{"formula": "TaNbAsN", "sg": "Pc", "xc": "DFT-r2SCAN", "mean bond length between the N site and its 6 nearest neighbours [angstrom]": 2.420}